Simulation summary

| compound | space group | case | theory | remark | result | experiment |
|---|---|---|---|---|---|---|
| Ru4YAs6P6 | R-3 | - | TPSS | - | electronic density of states near the Fermi level (within about 0.4 eV) 0.254 states/eV per atom | - |
| Ga2Ir2Y3 | Pbcm | - | DFT-r2SCAN | - | ρλ figure of merit along the worst transport axis 44.2 ×10⁻¹⁶ Ω m² | - |
| Cd2SeTe | P4/mmm | - | MS2 | - | electronic density of states near the Fermi level (within about 0.2 eV) 0.286 states/eV per atom; average Fermi velocity 4.757 10⁵ m/s | - |
| SnSc2MnO6 | R3 | - | DFT-HSE06 | - | max abs(m) in Mn atomic spheres 4.19 μB | - |
| C12H20CuN12Na2O18 | P-1 | - | r²SCAN+rVV10 | - | unsigned quadrupole coupling constant (QCC) of Cu 23.8 MHz; highest NQR transition frequency for Cu 13.6 MHz | - |
| ThNi2(10-11) (P6/mmm) deposited on CaSnF6(01-12) (R-3) | - | - | r²SCAN+rVV10 | - | shortest distance across the interface 2.32 Å; interface dipole -1.00 eV | - |
| TaTiCrO6 | P312 | - | DFT-HSE06 | - | calculated minimum vertical gap between the valence and conduction bands 3.61 eV | - |
| PuCa2I6 | C2/m | - | DFT-HSE06 | - | calculated minimum vertical gap between the valence and conduction bands 1.05 eV | - |
| BiTi2Sc2Sb | I4mm | - | DFT-r2SCAN | - | electronic density of states near the Fermi level (within about 0.4 eV) 1.056 states/eV per atom | - |
| NbTaAs4 | Cm | uniaxial [001] strain of -3% | DFT-r2SCAN | - | distance from Ta to its farthest first-shell neighbor 3.442 Å; average transverse strain 0.682 % | - |
| In2Mg2Se4S | P-3m1 | - | r²SCAN+rVV10 and r²SCAN | - | Fröhlich coupling constant α for electrons 0.748; polaronic binding energy of a conduction electron 22 meV; electron polaron mass 0.18 m0; average longitudinal optical (LO) phonon energy 29 meV | - |
| Rb2AgLuF6 | I4/m | - | DFT-r2SCAN | - | electron eff. mass (ab plane) 0.54 m0; electron effective mass along c 0.56 m0 | - |
| TaCr3K3Se8 | R-3m | - | r²SCAN+rVV10 | - | Vzz(K) -2.29 ×10²¹ V/m²; electric field gradient asymmetry η at the potassium nucleus 0.62; unsigned quadrupole coupling constant (QCC) of K 3.34 MHz; highest NQR transition frequency for K 1.77 MHz; Vzz(Cr) -2.31 ×10²¹ V/m²; electric field gradient asymmetry η at the chromium nucleus 0.02 | - |
| face-centered cubic titanium | - | - | DFT-r2SCAN | - | electronic density of states near the Fermi level (within about 0.2 eV) 1.565 states/eV per atom; average Fermi velocity 3.471 10⁵ m/s; Voigt–Reuss–Hill shear modulus 39.90 GPa; VRH-averaged elastic modulus E 106.9 GPa; C11 136.5 GPa; C12 98.46 GPa | Ti (P63/mmc): Young's modulus = 110 GPa (annealed); Ti (α, P63/mmc): shear modulus = 42 GPa (300 K) |
| VMo2Cr6 | C2/m | - | DFT-r2SCAN | - | ρλ figure of merit along the worst transport axis 23.6 ×10⁻¹⁶ Ω m² | - |
| ZnCaSrAs2 | Cmc21 | +0.8% (100) biaxial strain | DFT-HSE06 | - | frequency of the lowest Γ-point optical mode (negative values denote imaginary frequencies) 77.89 cm⁻¹ | - |
| Al3Pt2La | P6/mmm | - | DFT-r2SCAN | - | colour parameter L* 77; redness (a*) 3; b* (CIELAB color) 3; chroma in the CIE L*a*b* colour space 4 | - |
| PdCa2Ge3 | Fmmm | - | DFT-r2SCAN | - | reflectance dip wavelength 430 nm; reflectance R(λ_dip) 42 % | - |
| MgHg5Se2Te4 | P3m1 | - | DFT-HSE06 | doubtful: it includes the strain energy of another functional's geometry | formation energy from the elements -0.40 eV atom⁻¹ | - |
| MgS2 | Pa-3 | - | DFT-PBEsol | - | conduction-band effective mass 0.70 m0 | - |
| Sb(0001)/1L SnO contact | - | - | r²SCAN+rVV10 | - | unrelaxed W_sep 0.299 J/m^2; vertical distance between the monolayer and the surface 2.99 Å; contact work function 4.21 eV; vacuum level with the sheet relative to that without it -0.251 eV | - |
| ZnSnP2 | P-4m2 | - | r²SCAN with spin–orbit coupling | - | VB split-off energy 0.080 eV; spin-splitting energy ΔE (VB) 0.00 meV; spin-orbit-induced spin splitting in the conduction band 0.00 meV; spin-splitting coefficient α for conduction electrons 0.11 eV Å | - |
| Mn3O4F2 | P-1 | - | r²SCAN+U | - | stiffness coefficient c44 87.9 GPa; stiffness coefficient c55 108 GPa; stiffness coefficient c66 123 GPa; stiffness coefficient c14 19.0 GPa; stiffness coefficient c15 -19.9 GPa; stiffness coefficient c16 17.8 GPa | - |
| KH3Cu2P2O8F2 | C2/m | neutral F interstitial, 36-atom cell, from the pure elements | DFT (LDA) | doubtful: it includes the strain energy of another functional's geometry | defect formation enthalpy ΔHf -1.21 eV | - |